DFT results

HSE06 run on Hf2CrN (No. 164) finished: net moment per formula unit = 0.00 μB
r²SCAN run on RhPtZn2 (No. 123) finished: magnetic moment per formula unit = 0.00 μB
r²SCAN run on Ba2AuP (No. 194) finished: net moment per formula unit = 0.00 μB
r²SCAN run on BaFeSn (No. 51) (remark: the magnetic order is undecided) finished: net moment = 2.68 μB/formula unit
r²SCAN run on UNiP2 (No. 129) (remark: another spin order may be lower) finished: magnetic moment = 1.68 μB per formula unit
r²SCAN run on Fe3Co2Ni (No. 164) finished: total magnetic moment = 13.47 μB/formula unit
r²SCAN run on HfTa2O6F2 (No. 35) finished: total magnetic moment = 0.00 μB/formula unit
PBE+U run on Gd10CoSn3 (No. 194) (remark: another spin order may be lower) finished: magnetic moment = 73.95 μB/formula unit
r2SCAN+rVV10 run on La4Se2Br3 (No. 164) finished: magnetic moment = 0.00 μB per formula unit
r²SCAN run on NbCrTe5 (P21/m) (remark: other calculations of this phase find no net moment) finished: net magnetic moment = 2.88 μB/formula unit
r2SCAN+rVV10 run on B34O9S28 (No. 143) finished: total spin moment = 0.00 μB/formula unit
r²SCAN run on LaY2O3Br3 (No. 59) finished: total magnetic moment per formula unit = 0.00 μ_B